First-principles data

According to r²SCAN, LaNi3P2 (C2/m) has a field gradient Vzz (La) of -4.32 ×10²¹ V/m², a field gradient's asymmetry (La) of 0.07, a quadrupole coupling size (La) of 21.5 MHz and a highest NQR line (La) of 4.61 MHz.
At the r²SCAN+U+rVV10 level, C6H12K2MnN8O16 (P-1) shows an electron effective mass of 7.10 m_e.
At the r²SCAN shifted to the HSE06 gap level, RbNaPtF6 (P312) shows an onset of direct absorption at 1 per μm of 5.17 eV, a calculated onset above band gap of 0.06 eV, an onset of direct absorption at 10 per μm of 7.70 eV, a direct absorption at 589 nm of 0.00 per μm and an efficiency of an ideal solar cell 0.5 μm thick by direct absorption of 0.0 %.
At the r²SCAN+rVV10 level, Ba12Sb5P2 (C2/m) shows a field gradient Vzz (P) of 1.48 ×10²¹ V/m² and a field gradient's asymmetry (P) of 0.61.
At the r²SCAN+rVV10 with HSE06 band edges level, the LiGa(110)/ZnSnSb2(100) interface, fit 2 (remark: this method failed a lab check: a barrier's change between two metals on one substrate) shows an electron barrier of 0.269 eV and a hole barrier of 0.0933 eV.
At the r²SCAN level, Ni5Ir2GaSi2 (P4/mbm) shows a field gradient Vzz (Ga) of -8.95 ×10²¹ V/m², a field gradient's asymmetry (Ga) of 0.00, a quadrupole coupling size (Ga) of 37.0 MHz, a highest NQR line (Ga) of 18.5 MHz and a field gradient Vzz (Si) of 1.26 ×10²¹ V/m².
According to r²SCAN with HSE06's opening, amorphous SiO2/predominantly crystalline HfO2 with an oxide layer of 75% titanium and 25% tantalum (remark: a learned potential made the glass) has a calculated slab gap of 4.263 eV.
According to r²SCAN, magnesium (I4/mmm) has a mean Bader charge (Mg) of 0.00 e.
According to r²SCAN+U+rVV10, MnSnVO6 (P2_1) (remark: the magnetic order is undecided) has a largest atomic moment of 4.01 μB, a magnetisation of 0.12 T and a lead of parallel spins over the best other order of -5 meV per magnetic atom.
At the HSEsol level, ordered SnS1.5Se0.5 (Fmm2) (under 12 GPa pressure) shows a calculated band gap of 0.00 eV.
According to r²SCAN, SrY2Al9 (R-3m) has a density of states within about 0.4 eV of the Fermi level of 0.416 states/eV per atom.
At the optB88-vdW level, Tl3Cd2Cl7 (I4/mmm) (remark: without LO-TO splitting) shows a highest zone-center phonon of 253 cm-1.
According to r²SCAN+rVV10, Fr2Li3At5 (C2/m) has an electrons per atom (filled shells, At 6p) of 5.7 and a band centre from the valence band top (filled shells, At 6p) of -1.08 eV.
According to r²SCAN, TiV2Co (Immm) has a field gradient Vzz (Ti) of -1.09 ×10²¹ V/m², a field gradient's asymmetry (Ti) of 0.45, a quadrupole coupling size (Ti) of 6.49 MHz, a highest NQR line (Ti) of 1.36 MHz, a field gradient Vzz (V) of -1.94 ×10²¹ V/m² and a field gradient's asymmetry (V) of 0.85.
At the r²SCAN+rVV10 level, RbNa2Au3As2 (R-3m) shows a field gradient Vzz (Rb) of -2.01 ×10²¹ V/m², a field gradient's asymmetry (Rb) of 0.00, a quadrupole coupling size (Rb) of 6.50 MHz, a highest NQR line (Rb) of 3.25 MHz, a field gradient Vzz (Na) of 0.122 ×10²¹ V/m² and a field gradient's asymmetry (Na) of 0.00.
According to r²SCAN, CdBeO2 (Pna21) (at 300 K) has a lattice thermal conductivity of 7.9 W/(m K), an isotopically pure lattice thermal conductivity of 8.2 W/(m K), a lattice thermal conductivity in 100 nm grains of 4.8 W/(m K), a lattice thermal diffusivity of 2.9 mm²/s, an isochoric heat capacity of 2.76 MJ/(m³ K) and a heat capacity weighted anharmonic linewidth percent of frequency of 1.5.
According to r²SCAN, the Zn3Mn3O8(001) surface (C2/m) (top layer a half-occupied layer of Mn, then Zn) has a surface energy of 1.29 J/m2.
According to r²SCAN with HSE06 band edges, the point defect F_S in orthorhombic silver indium sulfide (4a site (0.09, 0.13, 0.38), most favorable growth conditions for the defect) (remark: further charges may be stable) has a formation energy with Fermi level at valence band top (charge +1) of -0.06 eV and a formation energy with Fermi level at valence band top (charge -1) of 2.98 eV.
At the r²SCAN with HSE06 band edges level, Tm on AlGaN2(10-10) (remark: this method failed its lab check; 4f levels left out) shows an electron barrier of 1.12 eV and a hole barrier of 3.07 eV.
At the r²SCAN level, CrNi4Zn3 (P4/mmm) shows an elastic constant (C11) of 266 GPa, an elastic constant (C12) of 64.1 GPa, an elastic constant (C13) of 155 GPa, an elastic constant (C33) of 212 GPa, an elastic constant (C44) of 129 GPa and an elastic constant (C66) of 63.9 GPa.
At the r²SCAN level, the (20-1) surface of Nb10O23 (C2/m) shows a surface energy of 0.92 J/m2.
According to PET-MAD-S 1.6 (machine-learned potential), RbZnSb (P-6m2) has a shear modulus (Hill average) of 19.30 GPa, a Young's modulus (Hill average) of 46.75 GPa, an elastic constant C11 of 78.61 GPa, an elastic constant C12 of 20.28 GPa, an elastic constant C13 of 7.50 GPa and an elastic constant C33 of 36.39 GPa.
At the r²SCAN level, ScZrPd2Sn2 (R3m) shows a mean interband ε2 from 800 to 2500 nm of 8.5.
According to r²SCAN, ScCo4Ga8 (I4/mmm) has a bulk modulus of 126 GPa.
At the r²SCAN level, IrGa2Sn (Cmcm) shows a shear modulus of 46.8 GPa, a Young's modulus of 125 GPa, a Poisson ratio of 0.33, a density of 10.5 g/cm³, a hydrostatic bulk modulus of 122 GPa and a universal anisotropy index of 0.99.
According to r²SCAN+rVV10 shifted to the HSE06 gap, Na2BiInTe4 (P2/m) has a refractive index at long wavelengths of 3.37, an electronic permittivity of 11.3, a refractive index at 589 nm of 3.83, a birefringence at long wavelengths of 0.387, a birefringence at 589 nm of 0.680 and an onset of direct absorption at 1 per μm of 1.56 eV.
According to r²SCAN, TaMnB2 (Pnma) has a resistivity times mean free path along worst axis of 33.1 ×10⁻¹⁶ Ω m².
At the r²SCAN shifted to the HSE06 gap level, Ru(TeO3)2 (P21/c) shows a refractive index at long wavelengths of 2.15, an electronic permittivity of 4.62, a refractive index at 589 nm of 2.39, a birefringence at long wavelengths of 0.132, a birefringence at 589 nm of 0.092 and an onset of direct absorption at 1 per μm of 2.14 eV.
At the r²SCAN level, the Mg3NiAlMo6N12(10-13) surface (P312) shows a surface energy of 2.43 J/m2.
At the r²SCAN level, Y3CSb (P4/mbm) shows a bulk modulus of 86 GPa.
At the r²SCAN+rVV10 level, tin ditelluride (R-3m) shows a plasma frequency of 2.72 eV, a rms Fermi velocity of 5.41 ×10⁵ m/s, a resistivity times mean free path of 37.2 ×10⁻¹⁶ Ω m², a lowest plasma frequency of 2.48 eV, a highest plasma frequency of 3.15 eV and a resistivity times mean free path along best axis of 28.4 ×10⁻¹⁶ Ω m².
At the r²SCAN level, davanite (K2TiSi6O15) shows an electron mass (at 7° from a) of 20 m_e.